Calculated properties

Hf2RuPdSb2 (space group I-42d) by r2SCAN → largest longitudinal e 0.31 C/m², largest longitudinal d 2.2 pC/N, largest shear d 4.6 pC/N, size of hydrostatic d 0.0 pC/N, largest longitudinal g 10.9 mV m/N, largest thickness coupling k2 0.2 %
βII-Li$_3$VO$_4$ by r2SCAN → largest longitudinal e 0.72 C/m², largest longitudinal d 10.8 pC/N, largest shear d 12.8 pC/N, size of hydrostatic d 1.9 pC/N, largest longitudinal g 145 mV m/N, largest thickness coupling k2 7.2 %